Simulation summary

Within r2SCAN+rVV10, a film of Na(110) on PtCoO2(01−12) is found to have an equilibrium interfacial distance d_0 of 1.67 angstrom.
Within r2SCAN+rVV10, a film of Al(111) on baddeleyite-structured HfO2(−111) is found to have an equilibrium interfacial distance d_0 of 1.88 angstrom.
Within r2SCAN+rVV10, a film of Co(0001) on LaPO4(001) is found to have an equilibrium interfacial distance d_0 of 1.69 angstrom.
Within r2SCAN+rVV10, a film of Tl(0001) on baddeleyite-structured HfO2(111) is found to have an equilibrium interfacial distance d_0 of 2.41 angstrom.
Within r2SCAN+rVV10, a film of Ir(111) on ZrO2-terminated BaZrO3(001) is found to have an equilibrium interfacial distance d_0 of 2.26 angstrom.
Within r2SCAN+rVV10, a film of Tl(0001) on MgF2(101) is found to have an equilibrium interfacial distance d_0 of 2.76 angstrom.
Within r2SCAN+rVV10, Pd(111) on MgO(110) (rock salt structure) is found to have an equilibrium interfacial distance d_0 of 2.18 angstrom.
Within r2SCAN+rVV10, TiN(001) on CaF2(110) (fluorite structure) is found to have an equilibrium interfacial distance d_0 of 2.12 angstrom.
a film of Pd(001) on brookite-structured TiO2(110) was studied in r2SCAN+rVV10, where its equilibrium interfacial distance d_0 equals 1.86 angstrom.
a film of Pd(111) on CaF2(110) was studied in r2SCAN+rVV10, where its equilibrium interfacial distance d_0 equals 2.58 angstrom.
a film of Ir(001) on Ti-terminated PbTiO3(100) was studied in r2SCAN+rVV10, where its equilibrium interfacial distance d_0 equals 1.71 angstrom.